Calculated properties

Calculations on YSc2PdO (space group P4/mmm) with DFT (r2SCAN) yield a cell volume V of 88.90 Å³ and a number of formula units Z of 1.
With DFT (PBEsol), we obtain for CSi₃ (space group R3m) a cell volume (hexagonal axes) of 173.2 Å³ and a number of atoms in the cell of 12.
Calculations on Pb4ZnTe5 (space group P3m1) with DFT (r2SCAN) yield a unit cell volume (Z = 1) of 345.2 Å³ and a volume per atom of 34.52 Å³.
With vdW-DF-C09, we obtain for Al₃CuNiPt (space group P3m1) a cell volume (Z = 1) of 79.34 Å³.
With PET-MAD-S 1.6 (machine-learned potential), we obtain for WHfO4 (space group Pmn21) a cell volume V of 143.2 Å³ and a number of formula units Z of 2.
With DFT (r2SCAN), we obtain for Ni₃RuSi₄ (space group Pm) a cell volume (8 atoms) of 98.55 Å³.
Calculations on Ba2TeSe (space group P4/mmm) with r2SCAN+rVV10 yield a unit cell volume of 159.2 Å³, a number of formula units Z of 1 and a volume per atom of 39.79 Å³.
Calculations on CF₄ (space group Fdd2) with PET-MAD-S 1.6+D3(BJ) (machine-learned potential) yield a unit cell volume of 494.8 Å³ and a number of formula units Z of 8.